DFT results

## Rh6CuAg7 (Amm2, orthorhombic)
MACE-MPA-0 (machine-learned potential) results
cell volume (Z = 2): 446.4 Å³
volume per atom: 15.94 Å³

## Zn2SnGeO6 (R3, rhombohedral)
rigid-ion Morse (force field) results
conventional cell volume (hexagonal axes): 306.4 Å³
number of formula units Z: 3

## cubic perovskite PbTiO3
revTPSS results
unit cell volume (Z = 1): 61.62 Å³

## NaBeAs (P4/nmm, tetragonal)
r²SCAN results
volume of the conventional unit cell: 103.3 Å³
number of atoms in the cell: 6
volume per atom: 17.21 Å³

## V3Cr3C (Fd-3m, cubic)
r²SCAN results
volume of the conventional unit cell (Z = 16): 1281 Å³
volume per atom: 11.44 Å³

## Zn5S4Te (I-4m2)
r²SCAN results
unit cell volume (20 atoms): 423.6 Å³

## MgPd2ZnGa (P21/m)
r²SCAN results
cell volume (Z = 2): 150.0 Å³

## Ga2TeSe2 (Cc, monoclinic)
r²SCAN results
volume of the unit cell: 543.4 Å³
number of formula units Z: 4

## BiScSe3 (Pnma, orthorhombic)
r2SCAN+rVV10 results
unit cell volume (Z = 4): 530.0 Å³
volume per atom: 26.50 Å³

## IrBiTe (Pca21)
PBEsol results
cell volume (12 atoms): 277.2 Å³
volume per atom: 23.10 Å³

## ordered HgS0.75Te0.25 (Amm2, orthorhombic)
HISS results
volume of the conventional unit cell (16 atoms): 441.5 Å³
volume per atom: 27.60 Å³

## Mo2VC2 (R-3m, rhombohedral)
PBEsol results
cell volume V (hexagonal axes): 162.3 Å³
number of atoms in the cell: 15

## BaCaZnSe3 (Cmcm, orthorhombic)
PBEsol results
volume of the conventional unit cell: 633.8 Å³
number of formula units Z: 4
volume per atom: 26.41 Å³

## MnNiRuSi (F-43m, cubic)
r²SCAN results
unit cell volume (16 atoms): 196.5 Å³

## SrCaIn2Al2TeSe7 (P1)
PBEsol results
cell volume: 387.8 Å³
number of formula units Z: 1
volume per atom: 27.70 Å³

## B2 RuGa
PET-MAD (a learned potential that was trained on r2SCAN), at its own relaxed structure and not DFT's results
conventional cell volume (Z = 1): 26.96 Å³